Simulation summary

Task: estimate the DFT-LDA result for InHf2Ti (P4/mmm).
Answer: volume of the conventional unit cell (Z = 1) 78.00 Å³ and volume per atom 19.50 Å³

Q: What does PET-OMat-S (machine-learned potential) give for Y$_{2}$PtAl (No. 38) (remark: doubtful: it relaxed to a cell whose proportions differ from the given one's by over 8%)?
A: The cell volume is 189.8 Å³ and the number of formula units Z is 2.